According to r²SCAN, an isolated Mn impurity in hexagonal YCuAl in P6̄2m (remark: it replaces Al) has a heat of solution at saturation of 0.14 eV, a change of volume of 1.8 Å³ per solute atom and a solute moment of 4.0 μB. According to r²SCAN, rhombohedral ZrNb₂V₉ in R3̄m has an electrons per atom (filled shells, Zr 4d) of 3.0, a band centre from the Fermi level (filled shells, Zr 4d) of -1.41 eV, an electrons per atom (filled shells, Nb 4d) of 4.3, a band centre from the Fermi level (filled shells, Nb 4d) of -1.46 eV, an electrons per atom (filled shells, V 3d) of 4.0 and a band centre from the Fermi level (filled shells, V 3d) of -1.31 eV. According to r²SCAN, La4CuGe8 in Pmm2 has a mean Bader basin volume (La) of 22.7 Å³, a mean Bader basin volume (Cu) of 14.6 Å³ and a mean Bader basin volume (Ge) of 25.0 Å³. At the r²SCAN level, tetragonal YSnS in P4/nmm shows an absorption of a small sphere in water (400 to 700 nm) of 19 μm²/μm³ and an absorption of a small sphere in water (700 to 1350 nm) of 6.3 μm²/μm³. At the r2SCAN with HSE06 band edges level, a palladium monosilicide/AlGaSb₂ (110) Schottky junction (remark: this method failed a lab check: a barrier's change between two contacts on one III–V crystal; this method failed a lab check: a barrier's change between two nitrides or other such compounds on Si or Ge) shows an electron barrier of 0.476 eV and a hole barrier of 0.372 eV. At the HSE06 level, SrCuSbS3 in Pbam shows a computed band gap of 2.0 eV. According to PBEsol, Sc3TlC in Pm-3m has a longitudinal speed of sound in a polycrystal of 5.901 km/s, a transverse speed of sound in a polycrystal of 3.703 km/s and an elastic Debye temperature of 461.0 K. At the r²SCAN level, monoclinic BaMoO₃(SeO₃) in P2₁/c shows a formation energy of -2.1 eV per atom. According to r²SCAN, orthorhombic TaNiRuIr in Pmmm has a quadrupole coupling size (Ni) of 4.58 MHz, a highest NQR line (Ni) of 2.30 MHz, a field gradient Vzz (Ru) of 5.97 ×10²¹ V/m², a quadrupole coupling size (Ru) of 66.4 MHz and a highest NQR line (Ru) of 19.4 MHz. According to r2SCAN+rVV10, orthorhombic GeAsSe in Pnna has a field gradient Vzz (As) of -14.0 ×10²¹ V/m², a field gradient's asymmetry (As) of 0.49, a quadrupole coupling size (As) of 105 MHz, a highest NQR line (As) of 54.5 MHz, a field gradient Vzz (Se) of -36.7 ×10²¹ V/m² and a field gradient's asymmetry (Se) of 0.32. According to r2SCAN with HSE06 band edges, F on O's site in CrVO4-type InPO4 in Cmcm (site 8f at 0 0.25 0.06) (remark: further charges may be stable) has a zero phonon line (hole capture at charge 0) of 3.64 eV, a relaxation energy (hole capture at charge 0) of 1.52 eV, a mean phonon energy (hole capture at charge 0) of 67 meV, a lower bound on the Huang Rhys factor (hole capture at charge 0) of 22.7, a classical barrier to nonradiative capture (hole capture at charge 0) of 0.74 eV and an emission peak if radiative (hole capture at charge 0) of 2.12 eV. According to HSE06, O-site N in monoclinic sodium zinc phosphate in P2₁/c (site 4e at 0.31 0.64 0.09) has a transition level above valence band (+1/0) of 0.75 eV, a transition level below conduction band (+1/0) of 5.12 eV, a transition level above valence band (0/-1) of 2.93 eV and a transition level below conduction band (0/-1) of 2.93 eV. At the r²SCAN level, tetragonal YScRhPt in P4mm shows a permittivity at 633 nm (ε1) of -6.2 and a permittivity at 633 nm (ε2) of 9.9. According to r2SCAN+U+rVV10, the (21-1) surface of NdVO3 in Pnma has a surface energy of 1.7 J/m². At the r2SCAN+rVV10 level, triclinic C₁₄H₂₀CoN₈O₈ in P1̄ shows a net magnetic moment of 0.1 μB per atom. According to r2SCAN+U, monoclinic MnPO₄·H₂O in C2/c (at 300 K) has a cubic forces at classical thermal displacements percent of harmonic of 15.